DFT results

At the r2SCAN level, Ca2Si5N8 (Cc) shows a pressure derivative of the band gap of 18.8 meV/GPa, a calculated derivative of the band gap with respect to ln V of -3.27 eV, a calculated slope of the minimum direct gap vs. ln(V/V0) of -3.19 eV and a modulus of hydrostatic compression of 174 GPa.
At the r2SCAN+rVV10 level, C10H16Cu3N10Zn (P-1) shows a pressure derivative of the band gap of -86.5 meV/GPa, a calculated derivative of the band gap with respect to ln V of 1.57 eV and a modulus of hydrostatic compression of 18.1 GPa.
According to r2SCAN+rVV10, C4H11AuBIN2 (P-1) has a pressure derivative of the band gap of -235 meV/GPa, a calculated derivative of the band gap with respect to ln V of 2.38 eV, a calculated slope of the minimum direct gap vs. ln(V/V0) of 2.31 eV and a modulus of hydrostatic compression of 10.1 GPa.
At the r2SCAN+U level, SrNiF5 (P21/c) shows a pressure derivative of the band gap of 19.4 meV/GPa, a calculated derivative of the band gap with respect to ln V of -0.84 eV, a calculated slope of the minimum direct gap vs. ln(V/V0) of -0.96 eV, a d(log moment)/d(log volume) of 0.23 and a modulus of hydrostatic compression of 43.4 GPa.